Calculated properties

Within r2SCAN shifted to the HSE06 gap, GdH3 [P-3c1] is found to have a calculated onset above band gap of 1.64 eV, an onset of direct absorption at 10 per μm of 2.66 eV, a direct absorption at 589 nm of 0.60 per μm and an efficiency of an ideal solar cell 0.5 μm thick by direct absorption of 3.4 %.
Within r2SCAN+rVV10 shifted to the HSE06 gap, SrAgTeI [R-3m] is found to have a calculated onset above band gap of 0.02 eV, an onset of direct absorption at 10 per μm of 3.18 eV, a direct absorption at 589 nm of 0.00 per μm and an efficiency of an ideal solar cell 0.5 μm thick by direct absorption of 9.7 %.
PdIr2O6 [P321] was studied in r2SCAN shifted to the HSE06 gap, where its calculated onset above band gap equals 0.08 eV, its onset of direct absorption at 10 per μm equals 1.19 eV, its direct absorption at 589 nm equals 50 per μm and its efficiency of an ideal solar cell 0.5 μm thick by direct absorption equals 30.2 %.
Within r2SCAN shifted to the HSE06 gap, MgHfN2 [R-3m] is found to have a calculated onset above band gap of 1.28 eV, an onset of direct absorption at 10 per μm of 3.52 eV, a direct absorption at 589 nm of 0.00 per μm and an efficiency of an ideal solar cell 0.5 μm thick by direct absorption of 0.8 %.